DFT results

When Ti3AlC2 (0001) on top of Tm2O2S (0001) is calculated with r2SCAN+rVV10, the shortest distance across is 2.09 Å and the interface dipole is 2.33 eV.

When ScSe (100) on top of MgAl2O4 (110) is calculated with r2SCAN+rVV10, the shortest distance across is 2.02 Å and the interface dipole is -0.40 eV.

We ran r2SCAN+rVV10 on P63/mmc WB2(0001) on Pmc21 InGaN2(100) [wurtzite (11-20)] and found that its shortest distance across is 1.99 Å and its interface dipole is 1.14 eV.

When TaRu (101) on top of CaSc2O4 (001) is calculated with r2SCAN+rVV10, the shortest distance across is 2.11 Å and the interface dipole is 2.49 eV.

When Pm-3m SrTiO3(110) on Pn-3m SiC2N4(110) is calculated with r2SCAN+rVV10, the shortest distance across is 1.61 Å and the interface dipole is -0.17 eV.

When ZrSiSe (001) on top of TlAlF4 (001) is calculated with r2SCAN+rVV10, the shortest distance across is 3.65 Å and the interface dipole is 0.287 eV.

When Al6Ge5 (10-11) on top of CaNb2O6 (100) is calculated with r2SCAN+rVV10, the shortest distance across is 1.79 Å.

When P63/mmc Ho(10-10) on C2/m Al2O3(100) is calculated with r2SCAN+rVV10, the shortest distance across is 2.26 Å and the interface dipole is 0.38 eV.

When P-3m1 Ta2C(0001) on Cmcm YBO3(100) is calculated with r2SCAN+rVV10, the shortest distance across is 2.20 Å and the interface dipole is 2.79 eV.

When SiO2 (100) [P41212] on top of Sc2O3 (110) is calculated with r2SCAN+rVV10, the shortest distance across is 1.63 Å.

When Dy (10-10) on top of KMgF3 (100) is calculated with r2SCAN+rVV10, the shortest distance across is 2.29 Å and the interface dipole is 1.13 eV.

When ErAs (100) on top of AlTaO4 (010) is calculated with r2SCAN+rVV10, the shortest distance across is 2.35 Å and the interface dipole is 0.51 eV.

When Cu3TaS4 (110) on top of BP (110) is calculated with r2SCAN+rVV10, the shortest distance across is 1.96 Å.

When Pd2Si (10-10) on top of BaNiF6 (11-20) is calculated with r2SCAN+rVV10, the shortest distance across is 1.64 Å and the interface dipole is -2.35 eV.

We ran r2SCAN+rVV10 on P63/mmc V2AlC(0001) on F-43m BAs(110) and found that its shortest distance across is 2.10 Å and its interface dipole is 0.197 eV.

When CdCl2 (0001) on top of Si (111) is calculated with r2SCAN+rVV10, the shortest distance across is 3.68 Å.

We ran r2SCAN+rVV10 on Co2MnAl (110) on top of BAs (110) and found that its shortest distance across is 1.95 Å and its interface dipole is -0.23 eV.

We ran r2SCAN+rVV10 on Pbam Ru5Si3(010) on Pmn21 Cu2MgSiSe4(010) and found that its shortest distance across is 2.38 Å and its interface dipole is -0.15 eV.

When Ti (10-10) on top of LaRhO3 (110) is calculated with r2SCAN+rVV10, the shortest distance across is 1.92 Å and the interface dipole is 1.02 eV.

We ran r2SCAN+rVV10 on TiRe (110) on top of Lu2O3 (110) and found that its shortest distance across is 2.00 Å and its interface dipole is 3.26 eV.

When Al (110) on top of CdTe (110) is calculated with r2SCAN+rVV10, the shortest distance across is 2.70 Å and the interface dipole is -0.137 eV.

We ran r2SCAN+rVV10 on VNi3 (001) on top of BaWO4 (112), lattice match 2 and found that its shortest distance across is 1.86 Å and its interface dipole is 1.46 eV.

We ran r2SCAN+rVV10 on MoP (10-10) on top of Sb2Se3 (100) and found that its shortest distance across is 2.33 Å and its interface dipole is 0.972 eV.

When Fm-3m NiSi2(110) on P4/nmm Bi2OS2(001) is calculated with r2SCAN+rVV10, the shortest distance across is 2.18 Å.